Computed values

Formula  Space group  System  Functional  Remark  Result
MgAs2  I4122  holes  HSE06 + SOC  -  highest power factor over relaxation time (with a coefficient of at least 100 microvolt per K, 300 K) 2.6 ×10¹⁰ W/(m K² s)
rhombohedral Sr2Ti7O16  R-3, #148  p-type conduction  HSE06 + SOC  -  highest power factor over relaxation time (300 K) 16 ×10¹⁰ W/(m K² s); highest power factor over relaxation time (600 K) 29 ×10¹⁰ W/(m K² s); highest power factor over relaxation time (900 K) 33 ×10¹⁰ W/(m K² s)
orthorhombic ordered HgSe0.75S0.25  Pmn2_1, #31  p-type conduction  r2SCAN + SOC  The undoped crystal's own electrons and holes change the coefficient by 10 μV/K or more up to 10¹⁹ per cm³ at 300 K, up to 10²⁰ at 600 K and up to 10²⁰ at 900 K, and the second set's often at heavier doping and lower temperature too. Those values, of which some even have their sign reversed, hang on the gap, and on giving electrons and holes the same relaxation time. r2SCAN usually makes a gap too narrow. HSE06 gives these bands a gap of 0.01 eV  highest power factor over relaxation time (with a coefficient of at least 100 microvolt per K, 300 K) 5.8 ×10¹⁰ W/(m K² s)
α-SrGeO3  -  p-type conduction  r2SCAN + SOC  -  highest power factor over relaxation time (300 K) 9.0 ×10¹⁰ W/(m K² s)
monoclinic BaPd(SeO3)2  C2/c, #15  p-type conduction  r2SCAN + SOC  -  highest power factor over relaxation time (300 K) 4.9 ×10¹⁰ W/(m K² s); highest power factor over relaxation time (600 K) 10 ×10¹⁰ W/(m K² s); highest power factor over relaxation time (900 K) 12 ×10¹⁰ W/(m K² s)
cristobalite-like GeSe2  I-42d, #122  negative charge carriers (e⁻)  HSE06 + SOC  -  highest power factor over relaxation time (with a coefficient of at least 100 microvolt per K, 600 K) 20 ×10¹⁰ W/(m K² s)
monoclinic Ag3SiP7  P2_1/m, #11  negative charge carriers (e⁻)  HSE06 + SOC  -  highest power factor over relaxation time (300 K) 8.2 ×10¹⁰ W/(m K² s); highest power factor over relaxation time (600 K) 22 ×10¹⁰ W/(m K² s); highest power factor over relaxation time (900 K) 35 ×10¹⁰ W/(m K² s)
orthorhombic Ba2InSbSe5  Cmc2_1, #36  p-type conduction  r2SCAN + SOC  The undoped crystal's own electrons and holes change the coefficient by 10 μV/K or more up to 10¹⁸ per cm³ at 900 K, and the second set's often at heavier doping and lower temperature too. Those values hang on the gap, and on giving electrons and holes the same relaxation time. r2SCAN usually makes a gap too narrow. HSE06 gives these bands a gap of 1.45 eV  highest power factor over relaxation time (300 K) 9.5 ×10¹⁰ W/(m K² s); highest power factor over relaxation time (600 K) 19 ×10¹⁰ W/(m K² s); highest power factor over relaxation time (900 K) 24 ×10¹⁰ W/(m K² s)